tetragonal La₅AsS₄ (space group No. 139) was studied in r2SCAN+rVV10, where its states at the Fermi level per eV per atom of its element (La 5d) equals 0.66, its states at the Fermi level per eV per atom of its element (La 4f) equals 0.16, its states at the Fermi level per eV per atom of its element (As 4s) equals 0.002, its states at the Fermi level per eV per atom of its element (As 4p) equals 0.079 and its states at the Fermi level per eV per atom of its element (S 3p) equals 0.057.

Within r²SCAN, orthorhombic yttrium iron iridium boride (Y₂FeIr₄B₄) (space group No. 69) is found to have a states at the Fermi level per eV per atom of its element (Y 4d) of 0.22, a states at the Fermi level per eV per atom of its element (Fe 3d) of 0.59, a states at the Fermi level per eV per atom of its element (Ir 5d) of 0.10 and a states at the Fermi level per eV per atom of its element (B 2p) of 0.066.

monoclinic intermetallic Ni₃Zn₂₂ (space group No. 12) was studied in r²SCAN, where its states at the Fermi level per eV per atom of its element (Ni 3d) equals 0.21 and its states at the Fermi level per eV per atom of its element (Zn 3d) equals 0.004.

monoclinic Y₄BiPTe₂ (space group No. 10) was studied in r2SCAN+rVV10, where its states at the Fermi level per eV per atom of its element (Y 4d) equals 0.69, its states at the Fermi level per eV per atom of its element (Bi 6s) equals 0.005, its states at the Fermi level per eV per atom of its element (Bi 6p) equals 0.098, its states at the Fermi level per eV per atom of its element (P 3p) equals 0.057, its states at the Fermi level per eV per atom of its element (Te 5s) equals 0.004 and its states at the Fermi level per eV per atom of its element (Te 5p) equals 0.088.

Within r²SCAN, tetragonal ordered Ta₁.₅Nb₀.₅W (space group No. 123) is found to have a states at the Fermi level per eV per atom of its element (Ta 5d) of 0.73, a states at the Fermi level per eV per atom of its element (Nb 4d) of 1.10 and a states at the Fermi level per eV per atom of its element (W 5d) of 0.80.

VMn4Co10Si5 (space group R-3m) was studied in r²SCAN, where its states at the Fermi level per eV per atom of its element (V 3d) equals 0.82, its states at the Fermi level per eV per atom of its element (Mn 3d) equals 0.26, its states at the Fermi level per eV per atom of its element (Co 3d) equals 0.20 and its states at the Fermi level per eV per atom of its element (Si 3p) equals 0.14.

La8Co3Pt2 (space group C2/m) was studied in r²SCAN, where its states at the Fermi level per eV per atom of its element (La 5d) equals 0.75, its states at the Fermi level per eV per atom of its element (La 4f) equals 0.064, its states at the Fermi level per eV per atom of its element (Co 3d) equals 0.25 and its states at the Fermi level per eV per atom of its element (Pt 5d) equals 0.088.

Within r²SCAN, tetragonal intermetallic Ba₂PdGa₃Al₄ (space group No. 115) is found to have a states at the Fermi level per eV per atom of its element (Ba 5d) of 0.57, a states at the Fermi level per eV per atom of its element (Pd 4d) of 0.26, a states at the Fermi level per eV per atom of its element (Ga 4s) of 0.031, a states at the Fermi level per eV per atom of its element (Ga 4p) of 0.28 and a states at the Fermi level per eV per atom of its element (Al 3p) of 0.43.